Calculated properties

crystal; space group; system; method; result
YTiSn; P4/nmm; -; PET-OMat-S (machine-learned potential); "G_VRH 34.42 GPa; E_Hill 89.07 GPa; elastic stiffness constant C11 97.55 GPa; elastic stiffness constant C12 69.44 GPa; elastic stiffness constant C13 45.02 GPa; elastic stiffness constant C33 135.1 GPa"
trigonal Zn₂SSe; P3m1; -0.8% biaxial strain in the (0001) plane; DFT-PBEsol; "G_VRH 30.70 GPa; E_Hill 81.04 GPa; elastic stiffness constant C11 118.7 GPa; elastic stiffness constant C12 58.19 GPa; elastic stiffness constant C13 44.90 GPa"